[HSE] La5GaSe4 (I4/m): computed energy band gap = 0.0 eV
[r²SCAN] BaIrAl4 (Pmma): ε2 at 0.5 eV excluding the intraband (Drude) term = 29, ε2 at 0.75 eV excluding the intraband (Drude) term = 20, ε2 at 1 eV excluding the intraband (Drude) term = 19, ε2 at 1.25 eV excluding the intraband (Drude) term = 18, ε2 at 1.5 eV excluding the intraband (Drude) term = 21, ε2 at 2 eV excluding the intraband (Drude) term = 17
[r²SCAN] MgTeO4 (Pnc2): mh* along c = 1.3 m_0, mh* along b = 12 m_0, hole effective mass along the a axis = 21 m_0
[r2SCAN+U] CaV2O4 (Fddd): bulk modulus B0 = 114 GPa
[r²SCAN] Li2AgSb (F-43m), (3 3 1) surface plane (remark: may be polar): specific surface energy = 0.6 J/m²
[r2SCAN+rVV10] CaSc2Te4 (P2/m), (110) surface: specific surface energy = 0.6 J/m²
[PET-MAD-S 1.6 (machine-learned potential)] MoNb2CN2 (I4/mmm): lowest zone-center optical phonon frequency (negative if imaginary) = 44.20 cm-1
[r²SCAN] Sr3Ag2Al4 (C2/m): distance between nearest aluminum atoms = 2.59 Å, shortest Ag–Al distance = 2.62 Å, shortest Sr–Ag distance = 3.33 Å, shortest Sr–Al distance = 3.38 Å